r²SCAN+rVV10 predicts that the cesium barium scandium bromide CsBaScBr$_{6}$ (#163) has a principal EFG component V$_{zz}$ at the Br site of 11.4 ×10²¹ V/m², a η$_{Q}$(Br) of 0.37, an absolute value of the nuclear quadrupole coupling constant of bromine of 85.0 MHz and a highest zero-field quadrupole resonance frequency of the Br nuclei of 43.5 MHz.

DFT-r2SCAN gives intermetallic Mn$_{2}$NbGa (#123) a principal EFG component V$_{zz}$ at the Mn site of -1.66 ×10²¹ V/m², a η$_{Q}$(Mn) of 0.00, an absolute value of the nuclear quadrupole coupling constant of manganese of 13.2 MHz, a highest zero-field quadrupole resonance frequency of the Mn nuclei of 3.97 MHz, a principal EFG component V$_{zz}$ at the Nb site of 4.30 ×10²¹ V/m² and a η$_{Q}$(Nb) of 0.00.

DFT-r2SCAN predicts that intermetallic BaMg$_{9}$Au$_{3}$ (#12) has a principal EFG component V$_{zz}$ at the Ba site of 3.41 ×10²¹ V/m², a η$_{Q}$(Ba) of 0.34, an absolute value of the nuclear quadrupole coupling constant of barium of 19.4 MHz and a highest zero-field quadrupole resonance frequency of the Ba nuclei of 9.91 MHz.

DFT-r2SCAN gives the tantalum niobium antimonide TaNb$_{5}$Sb$_{2}$ (#115) a principal EFG component V$_{zz}$ at the Ta site of -2.92 ×10²¹ V/m², a η$_{Q}$(Ta) of 0.00, an absolute value of the nuclear quadrupole coupling constant of tantalum of 224 MHz, a highest zero-field quadrupole resonance frequency of the Ta nuclei of 48.0 MHz, a principal EFG component V$_{zz}$ at the Sb site of -0.91 ×10²¹ V/m² and a η$_{Q}$(Sb) of 0.85.

DFT-r2SCAN predicts that Zr$_{3}$NiPtAuZn$_{3}$ (#174) has a principal EFG component V$_{zz}$ at the Zr site of 3.84 ×10²¹ V/m², a η$_{Q}$(Zr) of 0.41, an absolute value of the nuclear quadrupole coupling constant of zirconium of 16.3 MHz, a highest zero-field quadrupole resonance frequency of the Zr nuclei of 4.76 MHz, a principal EFG component V$_{zz}$ at the Ni site of 6.03 ×10²¹ V/m² and a η$_{Q}$(Ni) of 0.00.

DFT-r2SCAN gives intermetallic NbFe$_{2}$Pt$_{8}$ (#12) a principal EFG component V$_{zz}$ at the Nb site of -1.19 ×10²¹ V/m², a η$_{Q}$(Nb) of 0.31, an absolute value of the nuclear quadrupole coupling constant of niobium of 9.19 MHz, a highest zero-field quadrupole resonance frequency of the Nb nuclei of 1.52 MHz, a principal EFG component V$_{zz}$ at the Fe site of 0.96 ×10²¹ V/m² and a η$_{Q}$(Fe) of 0.92.

DFT-r2SCAN predicts that intermetallic YPd$_{2}$Ga$_{4}$ (#62) has a principal EFG component V$_{zz}$ at the Y site of 3.10 ×10²¹ V/m² and a η$_{Q}$(Y) of 0.82.

DFT-r2SCAN predicts that the calcium indium aluminum sulfide Ca$_{2}$InAlS$_{5}$ (#36) has a principal EFG component V$_{zz}$ at the In site of 2.59 ×10²¹ V/m², a η$_{Q}$(In) of 0.26, an absolute value of the nuclear quadrupole coupling constant of indium of 48.3 MHz, a highest zero-field quadrupole resonance frequency of the In nuclei of 8.00 MHz, a principal EFG component V$_{zz}$ at the Al site of -1.38 ×10²¹ V/m² and a η$_{Q}$(Al) of 0.65.

r²SCAN+U gives NaFeP$_{2}$O$_{8}$ (#2) a principal EFG component V$_{zz}$ at the P site of 5.96 ×10²¹ V/m² and a η$_{Q}$(P) of 0.03.

DFT-r2SCAN gives intermetallic BaCa$_{2}$Ag$_{3}$ (#123) a principal EFG component V$_{zz}$ at the Ba site of -8.93 ×10²¹ V/m², a η$_{Q}$(Ba) of 0.00, an absolute value of the nuclear quadrupole coupling constant of barium of 50.9 MHz, a highest zero-field quadrupole resonance frequency of the Ba nuclei of 25.5 MHz, a principal EFG component V$_{zz}$ at the Ca site of 1.68 ×10²¹ V/m² and a η$_{Q}$(Ca) of 0.00.

r²SCAN+U+rVV10 gives Ag6MnCl12 (R-3) a principal EFG component V$_{zz}$ at the Ag site of -1.75 ×10²¹ V/m², a η$_{Q}$(Ag) of 0.69, a principal EFG component V$_{zz}$ at the Mn site of -0.08 ×10²¹ V/m², a η$_{Q}$(Mn) of 0.00, an absolute value of the nuclear quadrupole coupling constant of manganese of 0.623 MHz and a highest zero-field quadrupole resonance frequency of the Mn nuclei of 0.187 MHz.

r²SCAN+rVV10 predicts that the rubidium potassium cadmium bromide Rb$_{2}$KCdBr$_{5}$ (#140) has a principal EFG component V$_{zz}$ at the Rb site of -4.52 ×10²¹ V/m², a η$_{Q}$(Rb) of 0.48, an absolute value of the nuclear quadrupole coupling constant of rubidium of 14.6 MHz, a highest zero-field quadrupole resonance frequency of the Rb nuclei of 7.58 MHz, a principal EFG component V$_{zz}$ at the K site of -0.24 ×10²¹ V/m² and a η$_{Q}$(K) of 0.00.